crystal	symmetry	theory	remark	net moment per formula unit [μB]
orthorhombic Bi$_2$TiO$_5$	Cmc2$_1$	r2SCAN	-	0.00
VCo	P4/mmm	PBE	-	0.00
orthorhombic MnFe$_3$Co$_2$Ni$_4$	Pmm2	HSE06	another spin order may be lower	19.98
Ca3GeS4	Fmm2	r2SCAN	-	0.00
monoclinic KNa$_2$LiRh$_2$O$_6$	C2/m	r2SCAN	-	0.00
orthorhombic BaScN$_3$	Cmme	r²SCAN+rVV10	-	0.00
monoclinic Hg$_2$SnCl$_6$	C2/m	r²SCAN+rVV10	-	0.00
K2MnCl4Br2	I4/mmm	MN15-L	another spin order may be lower	3.00
orthorhombic Yb$_2$InN	Cmcm	r2SCAN	the magnetic order is undecided	0.58
trigonal LuGeSbO$_6$	P312	HSE06	-	0.00
K4WO4Te	P3m1	r²SCAN+rVV10	-	0.00
orthorhombic Ce$_2$Ni$_5$Ga$_5$	Pmmm	r2SCAN	the magnetic order is undecided	0.02